Simulation summary

CaPd2Al5 (Immm) was studied in DFT-r2SCAN, where its unscreened free-carrier plasma energy ħω_p equals 5.30 eV, its unscreened plasma energy (minimum over polarisation directions) equals 4.93 eV, its lowest plasmon excitation energy equals 14.47 eV, its quasi-static Q_LSPR (−ε1/ε2) at 633 nm equals 0.30, its solar energy absorption of an opaque layer equals 36 % and its luminous transmittance of a 10 nm thick film equals 24 %.

Within DFT-r2SCAN, Pt2AuZn (P4/mmm) is found to have an unscreened free-carrier plasma energy ħω_p of 7.40 eV, an unscreened plasma energy (minimum over polarisation directions) of 7.15 eV, a quasi-static Q_LSPR (−ε1/ε2) at 633 nm of 0.24, a solar energy absorption of an opaque layer of 32 %, a luminous transmittance of a 10 nm thick film of 24 % and a hyperbolic window width of 0.00 eV.

Within DFT-r2SCAN, NbNiRhIn (F-43m) is found to have an unscreened free-carrier plasma energy ħω_p of 2.47 eV, a lowest plasmon excitation energy of 14.56 eV, a solar energy absorption of an opaque layer of 46 %, a luminous transmittance of a 10 nm thick film of 22 % and an interband ε2 averaged over 800–2500 nm of 29.

YMgPt4 (F-43m) was studied in DFT-r2SCAN, where its unscreened free-carrier plasma energy ħω_p equals 4.69 eV, its lowest plasmon excitation energy equals 12.42 eV, its solar energy absorption of an opaque layer equals 38 %, its luminous transmittance of a 10 nm thick film equals 20 % and its interband ε2 averaged over 800–2500 nm equals 41.

Within DFT-r2SCAN, Ca5Au3 (I4/mcm) is found to have an unscreened free-carrier plasma energy ħω_p of 3.03 eV, an unscreened plasma energy (minimum over polarisation directions) of 2.90 eV, a quasi-static Q_LSPR (−ε1/ε2) at 633 nm of 1.1, a solar energy absorption of an opaque layer of 30 %, a luminous transmittance of a 10 nm thick film of 44 % and an interband ε2 averaged over 800–2500 nm of 37.

Within DFT-r2SCAN, ScNiRhPd (Pmmm) is found to have an unscreened free-carrier plasma energy ħω_p of 4.94 eV, an unscreened plasma energy (minimum over polarisation directions) of 4.76 eV, a lowest plasmon excitation energy of 10.10 eV, a solar energy absorption of an opaque layer of 42 %, a luminous transmittance of a 10 nm thick film of 17 % and a hyperbolic window width of 0.00 eV.

Sr2Ag4InSn3 (P-4m2) was studied in DFT-r2SCAN, where its unscreened free-carrier plasma energy ħω_p equals 5.09 eV, its unscreened plasma energy (minimum over polarisation directions) equals 4.48 eV, its lowest plasmon excitation energy equals 11.06 eV, its quasi-static Q_LSPR (−ε1/ε2) at 633 nm equals 0.95, its solar energy absorption of an opaque layer equals 36 % and its luminous transmittance of a 10 nm thick film equals 48 %.

Y3Pd8Au (R3m) was studied in DFT-r2SCAN, where its unscreened free-carrier plasma energy ħω_p equals 3.17 eV, its unscreened plasma energy (minimum over polarisation directions) equals 2.87 eV, its lowest plasmon excitation energy equals 9.36 eV, its solar energy absorption of an opaque layer equals 41 %, its luminous transmittance of a 10 nm thick film equals 21 % and its hyperbolic window width equals 0.00 eV.

Sr2MgSbO6 (R-3) was studied in DFT-r2SCAN, where its unscreened free-carrier plasma energy ħω_p equals 1.70 eV, its unscreened plasma energy (minimum over polarisation directions) equals 1.62 eV, its lowest plasmon excitation energy equals 1.62 eV, its width Δ(ħω) of the transparency band above the plasmon equals 4.79 eV, its solar energy absorption of an opaque layer equals 82 % and its luminous transmittance of a 10 nm thick film equals 98 %.

Within DFT-r2SCAN, Ti4MoRh3 (I4/mmm) is found to have an unscreened free-carrier plasma energy ħω_p of 3.86 eV, an unscreened plasma energy (minimum over polarisation directions) of 3.24 eV, a lowest plasmon excitation energy of 10.71 eV, a solar energy absorption of an opaque layer of 40 %, a luminous transmittance of a 10 nm thick film of 12 % and a hyperbolic window width of 0.00 eV.

Within DFT-r2SCAN, HfPd9Sn2 (P4/mmm) is found to have an unscreened free-carrier plasma energy ħω_p of 2.76 eV, an unscreened plasma energy (minimum over polarisation directions) of 2.52 eV, a quasi-static Q_LSPR (−ε1/ε2) at 633 nm of 0.03, a solar energy absorption of an opaque layer of 39 %, a luminous transmittance of a 10 nm thick film of 14 % and a hyperbolic window width of 0.00 eV.

Within DFT-r2SCAN, Pt4Zn4Ga3 (Immm) is found to have an unscreened free-carrier plasma energy ħω_p of 5.76 eV, an unscreened plasma energy (minimum over polarisation directions) of 5.31 eV, a lowest plasmon excitation energy of 14.21 eV, a quasi-static Q_LSPR (−ε1/ε2) at 633 nm of 0.46, a solar energy absorption of an opaque layer of 37 % and a luminous transmittance of a 10 nm thick film of 36 %.

Mg2InSn2 (Cmmm) was studied in DFT-r2SCAN, where its unscreened free-carrier plasma energy ħω_p equals 8.03 eV, its unscreened plasma energy (minimum over polarisation directions) equals 7.33 eV, its lowest plasmon excitation energy equals 12.32 eV, its quasi-static Q_LSPR (−ε1/ε2) at 633 nm equals 1.2, its solar energy absorption of an opaque layer equals 21 % and its luminous transmittance of a 10 nm thick film equals 22 %.

Within DFT-r2SCAN, Ba2MgZn3Ga4 (P-4m2) is found to have an unscreened free-carrier plasma energy ħω_p of 4.95 eV, an unscreened plasma energy (minimum over polarisation directions) of 4.44 eV, a lowest plasmon excitation energy of 11.15 eV, a quasi-static Q_LSPR (−ε1/ε2) at 633 nm of 0.00, a solar energy absorption of an opaque layer of 39 % and a luminous transmittance of a 10 nm thick film of 27 %.

Zr6RuGe2 (P-62m) was studied in DFT-r2SCAN, where its unscreened free-carrier plasma energy ħω_p equals 3.14 eV, its unscreened plasma energy (minimum over polarisation directions) equals 2.60 eV, its lowest plasmon excitation energy equals 17.50 eV, its quasi-static Q_LSPR (−ε1/ε2) at 633 nm equals 0.07, its solar energy absorption of an opaque layer equals 41 % and its luminous transmittance of a 10 nm thick film equals 24 %.

Sc3PtCu2In3 (P-62m) was studied in DFT-r2SCAN, where its unscreened free-carrier plasma energy ħω_p equals 3.48 eV, its unscreened plasma energy (minimum over polarisation directions) equals 2.40 eV, its lowest plasmon excitation energy equals 11.63 eV, its quasi-static Q_LSPR (−ε1/ε2) at 633 nm equals 0.13, its solar energy absorption of an opaque layer equals 44 % and its luminous transmittance of a 10 nm thick film equals 27 %.

Within DFT-r2SCAN, LaUBe26 (F432) is found to have an unscreened free-carrier plasma energy ħω_p of 3.18 eV, a lowest plasmon excitation energy of 16.21 eV, a solar energy absorption of an opaque layer of 45 %, a luminous transmittance of a 10 nm thick film of 29 % and an interband ε2 averaged over 800–2500 nm of 30.

Cs2SrInSb2 (Ibam) was studied in r2SCAN+rVV10, where its unscreened free-carrier plasma energy ħω_p equals 1.79 eV, its unscreened plasma energy (minimum over polarisation directions) equals 0.60 eV, its lowest plasmon excitation energy equals 0.75 eV, its interband absorption onset energy equals 0.87 eV, its width Δ(ħω) of the transparency band above the plasmon equals 0.12 eV and its solar energy absorption of an opaque layer equals 68 %.

Y2Ni4PtGe3 (P-4m2) was studied in DFT-r2SCAN, where its unscreened free-carrier plasma energy ħω_p equals 4.44 eV, its unscreened plasma energy (minimum over polarisation directions) equals 3.08 eV, its lowest plasmon excitation energy equals 15.71 eV, its quasi-static Q_LSPR (−ε1/ε2) at 633 nm equals 0.30, its solar energy absorption of an opaque layer equals 39 % and its luminous transmittance of a 10 nm thick film equals 31 %.

SrMg2Pd2 (I4/mmm) was studied in DFT-r2SCAN, where its unscreened free-carrier plasma energy ħω_p equals 5.30 eV, its unscreened plasma energy (minimum over polarisation directions) equals 5.08 eV, its lowest plasmon excitation energy equals 6.59 eV, its quasi-static Q_LSPR (−ε1/ε2) at 633 nm equals 1.0, its solar energy absorption of an opaque layer equals 32 % and its luminous transmittance of a 10 nm thick film equals 40 %.

TaFeP (Pnma) was studied in DFT-r2SCAN, where its unscreened free-carrier plasma energy ħω_p equals 1.88 eV, its unscreened plasma energy (minimum over polarisation directions) equals 1.62 eV, its lowest plasmon excitation energy equals 23.77 eV, its solar energy absorption of an opaque layer equals 44 %, its luminous transmittance of a 10 nm thick film equals 17 % and its hyperbolic window width equals 0.00 eV.

Within DFT-r2SCAN, Sc2Ir5B2P (P4/mbm) is found to have an unscreened free-carrier plasma energy ħω_p of 3.95 eV, an unscreened plasma energy (minimum over polarisation directions) of 2.44 eV, a lowest plasmon excitation energy of 21.90 eV, a solar energy absorption of an opaque layer of 47 %, a luminous transmittance of a 10 nm thick film of 19 % and a hyperbolic window width of 0.00 eV.

ScPd6In8 (R-3) was studied in DFT-r2SCAN, where its unscreened free-carrier plasma energy ħω_p equals 4.12 eV, its lowest plasmon excitation energy equals 12.10 eV, its solar energy absorption of an opaque layer equals 40 %, its luminous transmittance of a 10 nm thick film equals 17 %, its hyperbolic window width equals 0.00 eV and its interband ε2 averaged over 800–2500 nm equals 29.

Within r2SCAN+rVV10, SbAs2 (C2/m) is found to have an unscreened free-carrier plasma energy ħω_p of 3.31 eV, an unscreened plasma energy (minimum over polarisation directions) of 0.73 eV, a lowest plasmon excitation energy of 16.72 eV, a solar energy absorption of an opaque layer of 55 %, a luminous transmittance of a 10 nm thick film of 35 % and a hyperbolic window width of 0.93 eV.

Ba2Pd6CuSi (C2/m) was studied in DFT-r2SCAN, where its unscreened free-carrier plasma energy ħω_p equals 3.29 eV, its unscreened plasma energy (minimum over polarisation directions) equals 2.97 eV, its solar energy absorption of an opaque layer equals 49 %, its luminous transmittance of a 10 nm thick film equals 25 %, its hyperbolic window width equals 0.00 eV and its interband ε2 averaged over 800–2500 nm equals 19.

Within DFT-r2SCAN, Ta3Nb2In (C2/m) is found to have an unscreened free-carrier plasma energy ħω_p of 2.49 eV, an unscreened plasma energy (minimum over polarisation directions) of 2.43 eV, a lowest plasmon excitation energy of 19.93 eV, a quasi-static Q_LSPR (−ε1/ε2) at 633 nm of 0.13, a solar energy absorption of an opaque layer of 39 % and a luminous transmittance of a 10 nm thick film of 22 %.

YPt3O6 (Cmmm) was studied in DFT-r2SCAN, where its unscreened free-carrier plasma energy ħω_p equals 2.14 eV, its unscreened plasma energy (minimum over polarisation directions) equals 0.95 eV, its lowest plasmon excitation energy equals 0.91 eV, its width Δ(ħω) of the transparency band above the plasmon equals 0.02 eV, its solar energy absorption of an opaque layer equals 69 % and its luminous transmittance of a 10 nm thick film equals 52 %.

BaLa3Se4 (P6_3/mmc) was studied in r2SCAN+rVV10, where its unscreened free-carrier plasma energy ħω_p equals 3.55 eV, its unscreened plasma energy (minimum over polarisation directions) equals 2.79 eV, its lowest plasmon excitation energy equals 11.55 eV, its solar energy absorption of an opaque layer equals 53 %, its luminous transmittance of a 10 nm thick film equals 75 % and its hyperbolic window width equals 0.00 eV.

Within DFT-r2SCAN, CuSb (Cmcm) is found to have an unscreened free-carrier plasma energy ħω_p of 6.30 eV, an unscreened plasma energy (minimum over polarisation directions) of 3.11 eV, a lowest plasmon excitation energy of 15.06 eV, a quasi-static Q_LSPR (−ε1/ε2) at 633 nm of 0.84 and a solar energy absorption of an opaque layer of 36 %.

Within DFT-r2SCAN, AgGaSn (Imm2) is found to have an unscreened free-carrier plasma energy ħω_p of 5.74 eV, an unscreened plasma energy (minimum over polarisation directions) of 5.30 eV, a lowest plasmon excitation energy of 13.09 eV, a quasi-static Q_LSPR (−ε1/ε2) at 633 nm of 0.51, a solar energy absorption of an opaque layer of 28 % and a luminous transmittance of a 10 nm thick film of 17 %.

YPdZnGa2 (I-4m2) was studied in DFT-r2SCAN, where its unscreened free-carrier plasma energy ħω_p equals 5.77 eV, its unscreened plasma energy (minimum over polarisation directions) equals 5.53 eV, its lowest plasmon excitation energy equals 13.92 eV, its quasi-static Q_LSPR (−ε1/ε2) at 633 nm equals 0.96, its solar energy absorption of an opaque layer equals 36 % and its luminous transmittance of a 10 nm thick film equals 48 %.

Nb2V3B6 (Cmmm) was studied in DFT-r2SCAN, where its unscreened free-carrier plasma energy ħω_p equals 4.28 eV, its unscreened plasma energy (minimum over polarisation directions) equals 3.86 eV, its lowest plasmon excitation energy equals 23.04 eV, its solar energy absorption of an opaque layer equals 43 %, its luminous transmittance of a 10 nm thick film equals 22 % and its hyperbolic window width equals 0.00 eV.